First-principles data

We ran PET-OMat-S (machine-learned potential) on Zr$_3$Ni$_4$Ge$_2$Si$_2$ (Immm) and found that its unit cell volume is 324.5 Å³ and its number of atoms in the cell is 22. When C12H8N2O4 (P-1) is calculated with rVV10, the unit cell volume (Z = 1) is 241.4 Å³ and the volume per atom is 9.283 Å³. We ran r²SCAN+rVV10 on CsHgIBr$_2$ (P2$_1$/m) and found that its unit cell volume is 371.9 Å³ and its number of formula units Z is 2. We ran revPBE on the yttrium aluminum oxide YAlO$_3$ (R$\bar{3}$) and found that its unit cell volume (hexagonal axes) is 351.6 Å³ and its number of atoms in the cell is 30. We ran PBEsol on the lead tin mercury telluride Pb$_2$Sn$_2$HgTe$_5$ (P1) and found that its unit cell volume is 311.5 Å³ and its number of atoms in the cell is 10. We ran r2SCAN on the calcium rhenium hydride Ca$_2$ReH$_6$ (Fm$\bar{3}$m) and found that its unit cell volume (Z = 4) is 392.4 Å³. When vacancy-ordered double perovskite Cs$_2$SnBr$_6$ is calculated with r²SCAN+SOC, the unit cell volume is 1326 Å³ and the number of formula units Z is 4. When SrPdO3 (P6322) is calculated with r2SCAN, the unit cell volume is 152.0 Å³ and the number of formula units Z is 2. When the hafnium zirconium tin sulfide HfZrSnS$_6$ (R$\bar{3}$) is calculated with rev-vdW-DF2, the unit cell volume (hexagonal axes) is 1222 Å³, the number of atoms in the cell is 54 and the volume per atom is 22.63 Å³. We ran r2SCAN on SiGeO$_4$ (P1) and found that its unit cell volume is 233.8 Å³ and its number of formula units Z is 3. When the lead holmium copper selenide PbHoCuSe$_3$ (Pnma) is calculated with r2SCAN, the unit cell volume is 578.4 Å³, the number of atoms in the cell is 24 and the volume per atom is 24.10 Å³. When rhombohedral Na2O6RuSb (R-3, no. 148) is calculated with r2SCAN, the unit cell volume (hexagonal axes) is 756.6 Å³, the number of formula units Z is 6 and the volume per atom is 12.61 Å³.